Simulation summary

Al8P7As (F-43m) / r2SCAN / E_f: -0.73 eV atom⁻¹